Calculated properties

Co5Al6 (space group Immm, #71) was studied in r2SCAN+DMFT at 600 K with a fixed double counting, paramagnetic, with an assumed rate for phonons (remark: with mostly assumed scattering), where its DMFT resistivity at 600 K equals 54 μΩ cm and its S (DMFT, 600 K) equals -4.8 uV/K. Within r2SCAN+DMFT at 600 K with a fixed double counting, paramagnetic, with an assumed rate for phonons, La3Mn4Sn4 (space group Immm, #71) is found to have a DMFT resistivity at 600 K of 300 μΩ cm and a S (DMFT, 600 K) of -16.3 uV/K.